Crystal; Space group; Method; Volume-normalized absorption cross section of a small nanosphere in water (400–700 nm) [μm²/μm³]; Volume-normalized absorption cross section of a small nanosphere in water (700–1350 nm) [μm²/μm³]
Y4GeSiC; Cmcm; DFT (r2SCAN); 16; 5.0
ErAgGe; P-62m; DFT (r2SCAN); 11; 3.7